Simulation summary

Compound & Space group & System & Functional & Result & lab value \\
\hline
RbGd3O4F2 & P-3 & - & r²SCAN+rVV10 & formation energy from the elements -3.6 eV atom⁻¹ & - \\
Cs3Mn5O12 & P1 & - & r²SCAN+U & D_calc 3.88 g/cm3 & - \\
HfNbTi2O8 & C222 & - & DFT-PBE & maximum atom-resolved spin moment 0.334 μ_B & - \\
V3CdN & Pm-3m & - & DFT-PBEsol & direction-averaged Drude plasma frequency 3.471 eV; bulk resistivity × MFP, directional mean 8.308 10⁻¹⁶ Ω m²; ν_VRH 0.389; longitudinal wave velocity of the polycrystalline aggregate 6.141 km/s; isotropic aggregate VS 2.619 km/s; θD from elastic constants 380.3 K & - \\
TlBiSe2 & I4/mcm & - & DFT (r2SCAN) & volume 31 Å³ per atom & - \\
Ca(OH)Br·H2O & Pmm2 & - & r²SCAN+D3 & D_calc 2.79 g/cm3; energy relative to competing phases 63 meV per atom & - \\
Co2VO5 & P-1 & - & DFT (r2SCAN) & D_calc 5.46 g/cm3; energy relative to competing phases 55 meV per atom; cohesive energy (E_coh) 5.34 eV atom⁻¹ & - \\
ordered ZnHf0.5Ti0.5N2 & Cm & - & HSE06+D3 & volume 11 Å³ per atom & - \\
Ag2PdBr6 & R-3 & - & HSEsol & theoretical Eg^dir 1.48 eV; D_calc 5.55 g/cm3; energy relative to competing phases -12 meV per atom & - \\
TiNbO4 & F222 & - & PBEsol+U & maximum atom-resolved spin moment 0.617 μ_B & - \\
HfTaN2 & P-6m2 & - & DFT-PBEsol & min. optical phonon freq. at Γ (imag. as negative) 116.6 cm⁻¹; phonon-limited basal-plane resistivity at room temperature 30.81 μΩ·cm; 300 K lattice-scattering resistivity along c 13.41 μΩ·cm; EPC constant λ 0.419; mean free path of electrons at room temperature 6.785 nm & - \\
ordered CaZr0.5Ti0.5O3 & Fm-3m & - & DFT-PBEsol & min. optical phonon freq. at Γ (imag. as negative) -224.5 cm⁻¹; mean high-frequency relative permittivity 5.364; directionally averaged long-wavelength refractive index 2.316; optical anisotropy Δn (ne − no) 0.000 & - \\
Ru2CoNi3Al6 & Cmmm & (010) surface, 6.2 Å film & DFT-PBE & avg. NN distance rNN 2.483 angstrom; vertical distance between the film's topmost and bottommost nuclei 4.239 angstrom; minimum atomic pair distance r_min 2.417 angstrom & - \\
ordered PbTe0.75S0.25 & Pm-3m & - & DFT-PBEsol & D_calc 8.178 g/cm3; avg. NN distance rNN 3.160 angstrom; unit-cell edge length a 6.321 angstrom; average distance from Te to its 6 nearest neighbors 3.160 angstrom; average distance from S to its 6 nearest neighbors 3.160 angstrom & - \\
Cs2Li2PbO4 & C2/m & - & DFT (r2SCAN) & formation energy from the elements -1.5 eV atom⁻¹ & - \\
Mg2PdZn & Fm-3m & wavelength: 633, thickness: 10 & DFT-PBEsol & lowest plasma energy Ep over electric-field directions 8.07 eV; ratio of the two largest principal plasma energies (smaller/larger) 1; optical reflectance for 633 nm light 79 %; plasmonic quality factor −ε1/ε2 at 633 nm 1.14; perceptual lightness L* 92; redness (a*) -3 & - \\
trifluoramine oxide (NOF3) & P-3m1 & - & r²SCAN+D4 & formation energy from the elements -0.6 eV atom⁻¹ & - \\
YGa2 & P6/mmm & +1.2% biaxial strain in the (0001) plane & DFT (r2SCAN) & basal-plane resistivity scaling figure of merit (ρ0λ) 13.77 10⁻¹⁶ Ω m²; ρλ along the c-axis 18.73 10⁻¹⁶ Ω m² & - \\
low quartz (silica) & - & - & hybrid DFT (HSE06) & theoretical energy band gap 7.8 eV & band gap 8.9 eV (α-quartz) \\
zinc-blende gallium antimonide & F-43m & - & DFT-PBE & volume 30 Å³ per atom & - \\
LiBaBr3 & Pnma & - & DFT (r2SCAN) & theoretical energy band gap 4.3 eV & - \\
MoRuZn & I4mm & - & DFT (r2SCAN) & theoretical energy band gap 0.0 eV & - \\
TiNiGe & Pnma & - & DFT (r2SCAN) & formation energy from the elements -0.7 eV atom⁻¹ & - \\
KScP2O7 & R3 & - & DFT (r2SCAN) & elastic shear modulus 42.2 GPa; Young's modulus E 99.4 GPa & - \\